DFT results

Tb3CuSnS7 (space group No. 173), Ni(Sn) by HSE (remark: 4f levels left out) => (0/-) level's depth below the conduction band minimum 2.53 eV, (-/2-) level relative to the valence band maximum 0.77 eV, (-/2-) level's depth below the conduction band minimum 1.79 eV, (2-/4-) level relative to the valence band maximum 2.46 eV, (2-/4-) level's depth below the conduction band minimum 0.11 eV
Cd3BeTe4 (space group No. 215), Va(Cd) by HSE (remark: further charges may be stable) => (2+/0) level's depth below the conduction band minimum 1.95 eV, (0/-) level relative to the valence band maximum 0.65 eV, (0/-) level's depth below the conduction band minimum 1.45 eV, (-/2-) level relative to the valence band maximum 0.66 eV, (-/2-) level's depth below the conduction band minimum 1.44 eV